derived from VASP (r2SCAN) and from the RPA on formation and cohesion (on r2SCAN's orbitals) run on La2Ni (C2/m) finished: formation energy difference (RPA − DFT) = 0.054 eV per atom